First-principles data

CaNiAsN in P4/nmm, No. 129 by DFT-r2SCAN → magnitude of e²qQ/h at the Ni site 8.74 MHz, position of the highest-frequency peak in the nickel NQR spectrum 4.37 MHz, principal component of the electric field gradient at the arsenic site 2.60 ×10²¹ V/m², As quadrupolar asymmetry parameter ηQ 0.00, magnitude of e²qQ/h at the As site 19.5 MHz, position of the highest-frequency peak in the arsenic NQR spectrum 9.76 MHz
Cu2CdGeTeS3 in Cm, No. 8 by DFT-r2SCAN → Fröhlich coupling constant αh 0.45, dimensionless Fröhlich coupling strength for conduction electrons 0.19
PbBiO2F in P21/m by DFT-r2SCAN → lattice constant a 6.557 Å, b-axis lattice constant 3.854 Å, c 7.804 Å, mass per unit volume 8.505 g/cm3, avg. NN distance rNN 2.355 Å, lattice angle β of the conventional cell 112.3 deg
Cd3Zn2TeSe4 in Imm2, No. 44, temp. 300 K by r²SCAN+rVV10 → cutoff frequency for 50% of the phonon heat transport 24 1/cm, cutoff frequency for 90% of the phonon heat transport 88 1/cm
Ag2CdCl4 in I-42m, No. 121 by r²SCAN+rVV10 → electron effective mass for density of states calculations 0.36 m₀, CB effective density of states at room temperature 5.5e+18 per cm³, energy distance from the lowest conduction band to the next 3.21 eV, hole effective mass 2.8 m₀, hole density-of-states effective mass 4.1 m₀, 300 K effective density of valence-band states NV 2.1e+20 per cm³
Ba2CaRuO6 in Fm-3m, No. 225 by DFT-r2SCAN → Ba 5d PDOS at EF (states/eV/Ba atom) 0.12, Ca 3d PDOS at EF (states/eV/Ca atom) 0.044, Ru 4d PDOS at EF (states/eV/Ru atom) 2.31, O 2p PDOS at EF (states/eV/O atom) 0.54
RhPt2Zn in P4/mmm, No. 123 by DFT-r2SCAN → V/N 14 Å³ per atom
Co7Ni3 in Amm2, No. 38, wavelength: 555, thickness: 10 by DFT-PBEsol → lowest plasma energy ħω_p over all polarisations 5.73 eV, Ep,mid/Ep,max of the three principal plasma energies 0.98, 555 nm reflectivity 63 %, −ε1/ε2 at 555 nm 0.31, CIE 1976 lightness (L*) 84, a* (+ red, − green) 2
SBr in Aea2, No. 41, at p = 6 GPa by DFT (LDA) (remark: doubtful: it relaxed to a cell whose proportions differ from the given one's by over 8%) → lowest zone-center optical phonon frequency (negative if imaginary) 53.96 1/cm
La4TaN5 in I4, No. 79 by DFT-r2SCAN → density of electronic states at εF 0.32 per eV per atom
Sr3Mg2Cu2As4 in P-3m1 by DFT-r2SCAN → square root of the c-axis mean-square displacement (MSD) of Sr at 298 K 0.091 Å, √⟨u_⊥c²⟩ of Sr at 298 K 0.093 Å, square root of the c-axis mean-square displacement (MSD) of Mg at 298 K 0.094 Å, √⟨u_⊥c²⟩ of Mg at 298 K 0.095 Å, square root of the c-axis mean-square displacement (MSD) of Cu at 298 K 0.104 Å, √⟨u_⊥c²⟩ of Cu at 298 K 0.099 Å
C8H6O4S2W in P-1 by r²SCAN+rVV10 → ΔE_hull 344 meV/atom, E_coh 5.19 eV/atom, mass per unit volume 2.52 g/cm3, spin-orbit-corrected formation energy per atom -0.346 eV/atom